DFT results

hexagonal Al4As2S3 in P-6m2, No. 187 by PBE+D3 -> unit cell volume 176.9 Å³, number of formula units Z 1
tetragonal Pb3Mg2S5 in I4/mmm, No. 139 by r2SCAN -> unit cell volume (Z = 2) 472.3 Å³
trigonal Ba3Fe2TeO9 in P-3m1, No. 164 by r²SCAN+U -> unit cell volume (Z = 1) 199.9 Å³
wolframite InTaO4 in P2/c, No. 13 by HSE06 -> unit cell volume 144.8 Å³, number of atoms in the cell 12, volume per atom 12.06 Å³
Ti3Ir2NiIn2Al in Amm2 by PET-OMat-S (machine-learned potential) -> unit cell volume (18 atoms) 292.6 Å³
triclinic C16H4Cl4N4 in P-1, No. 2 by r²SCAN+D3(BJ) -> unit cell volume (Z = 1) 350.4 Å³
hexagonal CsCoCl3 in P63/mmc, No. 194 by PBE -> unit cell volume (10 atoms) 282.2 Å³
hexagonal Sc2AsTe in P63/mmc, No. 194 by r2SCAN -> unit cell volume (8 atoms) 183.0 Å³
KNaCaSiS4 in I212121 by HSE06 -> unit cell volume 746.2 Å³, number of formula units Z 4
orthorhombic Ni2PbAs in Pnma, No. 62 by PBE -> unit cell volume (Z = 4) 265.6 Å³
orthorhombic CuFeRh2O5 in Cmc21, No. 36 by r²SCAN+U -> unit cell volume 809.3 Å³, number of atoms in the cell 72
W by TPSS -> unit cell volume (2 atoms) 31.98 Å³, volume per atom 15.99 Å³
monoclinic Ta6W in C2/m, No. 12 by EAM (force field) -> unit cell volume 247.1 Å³, number of formula units Z 2
Ruddlesden–Popper K2SrTa2O7 by r2SCAN -> unit cell volume 344.9 Å³, number of formula units Z 2
CsCl-type RuAl by CHGNet 0.3.0 (machine-learned potential) -> unit cell volume 26.96 Å³, number of atoms in the cell 2, volume per atom 13.48 Å³
GeO2 in I4/m by r²SCAN+U -> unit cell volume 272.4 Å³, number of atoms in the cell 24
tetragonal Ta3Se2 in I4/mmm, No. 139 by vdW-DF3-opt1 -> unit cell volume 190.5 Å³, number of formula units Z 2, volume per atom 19.05 Å³
CsRbTl2Hg2S4 in P2 by PBEsol -> unit cell volume 333.9 Å³, number of formula units Z 1
monoclinic CdSnBiSb in Cm, No. 8 by GAM -> unit cell volume 330.2 Å³, number of formula units Z 2
monoclinic Cu2HgSiSTeSe2 in Cm, No. 8 by r2SCAN -> unit cell volume (16 atoms) 366.8 Å³, volume per atom 22.92 Å³
ZrTa2N3 in I4/mmm by r2SCAN -> unit cell volume (12 atoms) 133.1 Å³
BaSrHfS4 in P21/m by HSE06 -> unit cell volume 410.4 Å³, number of atoms in the cell 14
TiNb3W3Al in R3 by MACE-MPA-0 (machine-learned potential) -> unit cell volume (hexagonal axes) 403.4 Å³, number of formula units Z 3
monoclinic EuIn4 in C2/m, No. 12 by MACE-MPA-0 (machine-learned potential) -> unit cell volume 560.8 Å³, number of formula units Z 4, volume per atom 28.04 Å³